Computed values

Formula; Symmetry; Method; Remark; Result
CoPt₃; P4/mmm, No. 123; OFR2; -; total magnetic moment per formula unit 2.82 μB
AgCrP₂Se₆; C2, No. 5; r²SCAN+rVV10; -; net magnetic moment 3.00 μB/formula unit
Mn₂VPO₇; Cm, No. 8; r2SCAN; -; total spin moment per formula unit 10.00 μB
Ce₄Pd₃Sb₈; P4̄m2, No. 115; r2SCAN; -; magnetic moment 0.00 μB/formula unit
Heusler MnRh₂Sn; Fm3̄m, No. 225; LAK; other calculations of this phase find no net moment; magnetic moment 5.05 μB per formula unit
PdRuF6; R-3; optPBE-vdW; "doubtful: a missing or small moment may come from starting with too little spin, or none; other calculations of this phase find no net moment"; net moment 1.39 μB per formula unit
MgHfPd₂Zn; C2/m, No. 12; r2SCAN; -; magnetic moment 0.00 μB per formula unit
CoNi₂Al; R3̄m, No. 166; rev-vdW-DF2; another spin order may be lower; magnetic moment 2.14 μB per formula unit
Na₃YI₆; R3̄, No. 148; PBE; -; total magnetic moment per formula unit 0.00 μB
LaSc4S6; C2; r²SCAN+rVV10; -; total magnetic moment per formula unit 0.00 μB
InTi₃N₂; P6₃/mmc, No. 194; r2SCAN; -; total magnetic moment per formula unit 0.00 μB
CaFeCoAl₂; I4̄m2, No. 119; r2SCAN; -; magnetic moment 3.79 μB per formula unit
Ru₂VGa; Fm3̄m, No. 225; r2SCAN; -; total magnetic moment 0.00 μB per formula unit
RhAgHgSn; F4̄3m, No. 216; r²SCAN+rVV10; -; magnetic moment per formula unit 0.00 μB
CoPd₄In₅; P4/mmm, No. 123; BEEF-vdW; another spin order may be lower; total spin moment 0.69 μB/formula unit
(H₃O)Cl₅; Cm, No. 8; r²SCAN+D4; -; total magnetic moment 0.00 μB/formula unit